DFT results

r2SCAN run on Au2Ti4SiC2 [P6_3/mmc, No. 194] finished: magnetic moment per formula unit = 0.00 μB
rVV10 run on PtMn3N antiperovskite (remark: not the ground state) finished: magnetic moment per formula unit = 9.57 μB
PBEsol+SOC run on AuCrO2 (gold chromium oxide) [R-3m, No. 166] (remark: not the ground state) finished: magnetic moment per formula unit = 3.00 μB
r2SCAN run on Mn-Co compound MnCo7 [Fm-3m, No. 225] finished: magnetic moment per formula unit = 15.37 μB
r²SCAN+rVV10 run on KBa2GdSe4 (potassium barium gadolinium selenide) [Cmcm, No. 63] finished: magnetic moment per formula unit = 0.00 μB
PBE run on LaBi [Fm-3m] finished: magnetic moment per formula unit = 0.00 μB
r2SCAN run on Sr3Sb2Te2S4 [R-3m, No. 166] finished: magnetic moment per formula unit = 0.00 μB
r2SCAN run on Ta3Zn2GaC (tantalum zinc gallium carbide) [Fd-3m, No. 227] finished: magnetic moment per formula unit = 0.00 μB
LDA (VWN) run on Ru-Pt-Ni compound RuPt3Ni2 [P3m1, No. 156] (remark: another spin order may be lower) finished: magnetic moment per formula unit = 1.73 μB
WC run on Mo-Pt-Al compound Mo3Pt12Al [P4/mmm, No. 123] (remark: another spin order may be lower) finished: magnetic moment per formula unit = 4.34 μB
r²SCAN+SOC run on Cr-Pt-Ga compound CrPtGa [P3m1, No. 156] (remark: another spin order may be lower) finished: magnetic moment per formula unit = 4.03 μB
HSE06 run on Fe-Ga-Zn compound Fe3GaZn2 [P4/mmm, No. 123] (remark: doubtful; another spin order may be lower) finished: magnetic moment per formula unit = 8.32 μB
r2SCAN run on Ti-Zn-Ga compound Ti3Zn2Ga [P4/mmm, No. 123] finished: magnetic moment per formula unit = 0.00 μB
r²SCAN+rVV10 run on C26H32Cl2N4NiO2 [P-1, No. 2] finished: magnetic moment per formula unit = 2.00 μB
PBEsol run on Cs2CrF6 (cesium chromium fluoride) [Fm-3m, No. 225] finished: magnetic moment per formula unit = 2.00 μB
PBEsol run on Fe3C (iron carbide) [P6_322, No. 182] finished: magnetic moment per formula unit = 5.47 μB
r2SCAN run on Co-Cu-Al compound CoCuAl2 [P4/mmm, No. 123] (remark: other calculations of this phase find no net moment) finished: magnetic moment per formula unit = 0.65 μB
r²SCANh run on Zn2TcO4 [Imma] finished: magnetic moment per formula unit = 0.00 μB
LDA+U run on alpha-FeNaO2 (remark: not the ground state) finished: magnetic moment per formula unit = 5.0 μB
PBEsol run on Y5S4 (yttrium sulfide) [I4/m, No. 87] finished: magnetic moment per formula unit = 0.00 μB
r2SCAN run on Li5Ti10B24 (lithium titanium boride) [P6/mmm, No. 191] finished: magnetic moment per formula unit = 0.00 μB
r2SCAN run on TaTiO4 [Cmmm] finished: magnetic moment per formula unit = 0.84 μB
r2SCAN run on Fe-Bi compound FeBi2 [Pnnm, No. 58] finished: magnetic moment per formula unit = 2.17 μB
r2SCAN run on Ti4NbN4 (titanium niobium nitride) [I4/m, No. 87] finished: magnetic moment per formula unit = 0.00 μB